DFT results

When Cu3Ba2NaS5 (C2/m) is calculated with B3LYP, the formation energy is -1.21 eV per atom. When ordered In0.5Ga0.5S0.5Se0.5 (Cm) is calculated with optB88-vdW (remark: doubtful: it includes the strain energy of another functional's geometry), the formation energy is -0.62 eV per atom. When Ir4TaCa2Si3 (P-4m2) is calculated with MS-B86bl, the formation energy is -0.73 eV per atom. We ran r2SCAN+rVV10 on Cu2PbSe2 (Pnma) and found that its formation energy is -0.29 eV per atom. When ordered K0.25Na0.75BaMgGaSe4 (I-4) is calculated with r2SCAN meta-GGA, the formation energy is -1.47 eV per atom. When FrCl4F (C2/m) is calculated with r2SCAN+rVV10, the formation energy is -1.07 eV per atom. When Cu2CaSi (P63/mmc) is calculated with HSE06 hybrid DFT, the formation energy is -0.31 eV per atom. We ran r2SCAN meta-GGA on AlIrCoFe (F-43m) and found that its formation energy is -0.56 eV per atom. We ran PET-MAD-S 1.6 (machine-learned potential) on PtZnScMg (P4mm) and found that its formation energy is -0.73 eV per atom. We ran DFT (PBEsol) on CdPt6Fe (P4/mmm) and found that its formation energy is -0.20 eV per atom. We ran r2SCAN meta-GGA on Co4Fe3Ge2 (P-3m1) and found that its formation energy is -0.16 eV per atom. When PbRhIrSc3 (I4/mmm) is calculated with r2SCAN meta-GGA, the formation energy is -0.89 eV per atom. When Ti7Ge (Pm-3) is calculated with BEEF-vdW, the formation energy is -0.14 eV per atom. We ran DFT-LDA on CaScAs (P4/nmm) and found that its formation energy is -1.02 eV per atom. We ran r2SCAN meta-GGA on RuSeS (Pmn21) and found that its formation energy is -0.57 eV per atom. We ran DFT (PBEsol) on GaIr2Ca2Si (P4mm) and found that its formation energy is -0.72 eV per atom. When Sc6SiAs2S3 (C2/m) is calculated with r2SCAN meta-GGA, the formation energy is -1.74 eV per atom. When C16H15N3O5 (P-1) is calculated with r2SCAN+rVV10, the formation energy is -0.17 eV per atom. We ran r2SCAN+rVV10 on ZrAt2 (P21/m) and found that its formation energy is -0.76 eV per atom. When KNiFe(PO4)2 (P21/c) is calculated with r2SCAN+U, the formation energy is -2.24 eV per atom. We ran r2SCAN meta-GGA on Zn3Pd2 (P-3m1) and found that its formation energy is -0.38 eV per atom. We ran HSE06 hybrid DFT on In3Al2AsSb4 (R3m) and found that its formation energy is -0.27 eV per atom. We ran r2SCAN meta-GGA on YPtAuGa2 (P4/nmm) and found that its formation energy is -0.87 eV per atom. When cubic perovskite CoSrO3 is calculated with r2SCAN meta-GGA, the formation energy is -1.94 eV per atom.